{"formula": "Mo3Al2O12", "sg": "Pbcn, no. 60", "case": "Nb on the Mo site (NbMo), site 8d at 0.15 0.1 0.38", "xc": "r2SCAN with HSE06 band edges", "transition level above valence band (0/-1) [eV]": 1.86, "transition level below conduction band (0/-1) [eV]": 3.42}
{"formula": "ZnYCsTe3", "sg": "Cmcm, no. 63", "xc": "r2SCAN+rVV10", "mean Bader charge (Cs) [e]": 0.79, "mean Bader charge (Y) [e]": 1.87, "mean Bader charge (Zn) [e]": 0.53, "mean Bader charge (Te) [e]": -1.06}
{"formula": "CaGeF", "sg": "R-3m, no. 166", "xc": "r2SCAN shifted to the HSE06 gap", "refractive index at long wavelengths": 2.93, "electronic permittivity": 8.56, "refractive index at 589 nm": 3.65, "birefringence at long wavelengths": 0.365, "birefringence at 589 nm": 0.456, "onset of direct absorption at 1 per μm [eV]": 2.13}
{"formula": "h-BN", "case": "C–vacancy complex (CB–VN)", "xc": "PBE0", "remark": "C_B–v_N can rearrange into a lower defect", "transition level above valence band (+2/+1) [eV]": 1.39, "transition level above valence band (+1/0) [eV]": 2.77, "transition level above valence band (0/-2) [eV]": 4.29}
{"formula": "C18H10BrFNNiS10", "sg": "P1", "xc": "HSE06", "theoretical band gap [eV]": 0.8}
{"formula": "Sc2Ag2CeS6", "sg": "C2/m, no. 12", "xc": "HSE06", "theoretical band gap [eV]": 1.8}
{"formula": "NiMnTaTi", "sg": "F-43m, no. 216", "case": "+1% biaxial strain in the (001) plane, other dimensions held", "xc": "PBEsol", "lowest optical phonon at the zone centre (negative if imaginary) [cm⁻¹]": 165.7}
{"formula": "BaYCo4P4", "sg": "P4/mmm", "xc": "r2SCAN+SOC", "magnetic anisotropy constant [MJ/m³]": -0.51, "magnetic anisotropy energy [meV per magnetic atom]": -0.13, "spin magnetisation [T]": 0.23}
{"formula": "Ag3PdSc4", "sg": "P4/mmm, no. 123", "xc": "r²SCAN", "theoretical band gap [eV]": 0.0}
{"formula": "RhCe2N3", "sg": "Immm, no. 71", "xc": "r²SCAN", "states at the Fermi level [per eV per atom]": 0.47}
{"formula": "RuAsP", "sg": "Pmn21, no. 31", "case": "Ru vacancy (VRu), in the growth that favours it most", "xc": "r2SCAN with HSE06 band edges", "remark": "further charges may be stable", "formation energy with Fermi level at valence band top (charge 0) [eV]": 3.02, "formation energy with Fermi level at valence band top (charge -1) [eV]": 3.77, "formation energy with Fermi level at valence band top (charge -2) [eV]": 4.78}
{"formula": "InRh4Nb3", "sg": "Pmma, no. 51", "xc": "r²SCAN", "states at the Fermi level per eV per atom of its element (Nb 4d)": 0.99, "states at the Fermi level per eV per atom of its element (Rh 4d)": 0.42, "states at the Fermi level per eV per atom of its element (In 5s)": 0.018, "states at the Fermi level per eV per atom of its element (In 5p)": 0.25}